r2SCAN+rVV10 gives Si46Te54 glass (remark: a learned potential made the glass; this method failed its lab check; its conductivities tend to be low) a Allen-Feldman thermal conductivity at 300 K of 0.139 W/(m K) and a thermal diffusivity at 300 K of 0.121 mm²/s.

r2SCAN+rVV10 gives HfZrAlOxNy glass (Hf:Zr:Al = 48:31:21, O:N = 93:7) (remark: a learned potential made the glass; this method failed its lab check; its conductivities tend to be low) a Allen-Feldman thermal conductivity at 300 K of 0.889 W/(m K) and a thermal diffusivity at 300 K of 0.350 mm²/s.